First-principles data

Fe2VS4 (C2); HSE06; mean altermagnetic splitting in HSE06 0.070 eV
SrCu2GeS4 (P3_221), electrons as charge carriers; r2SCAN + SOC; Seebeck coefficient at 900 K (doping 1e+18 per cm³) -656 μV/K; Seebeck coefficient at 900 K (doping 1e+19 per cm³) -458 μV/K; Seebeck coefficient at 900 K (doping 1e+20 per cm³) -264 μV/K; Seebeck coefficient at 900 K (doping 1e+21 per cm³) -92 μV/K
K4Np3VS8 (R-3m); r2SCAN+rVV10; net magnetic moment 0.9 μB per atom
LiV2(PO4)3 (P2_1/c); HSE06; theoretical band gap 2.7 eV
TlV2O4(IO3)3 (Ima2); r2SCAN; field gradient Vzz (Tl) 6.51 ×10²¹ V/m²; field gradient's asymmetry (Tl) 0.38; field gradient Vzz (V) 6.84 ×10²¹ V/m²; field gradient's asymmetry (V) 0.86; quadrupole coupling size (V) 8.60 MHz; highest NQR line (V) 1.70 MHz
Ni13RuO14 (R-3); r2SCAN+U; largest atomic moment 1.66 μB; magnetisation 0.09 T; lead of parallel spins over the best other order -97 meV per magnetic atom
interface between niobium carbide and diamond (100); r2SCAN; interface energy 4.98 J/m²
NbRu5Al4 (P4/mmm), (110)-oriented surface, 6.4 Å thick; PET-OMAD-S (machine-learned potential); surface energy 2.4 J/m²